DFT results

[r²SCAN] YB3O6 (Ibam): theoretical min. direct gap = 5.87 eV